Computed values

With PBE, we obtain for AlTaCSi (R3m) a unit cell volume (hexagonal axes, 12 atoms) of 159.9 Å³.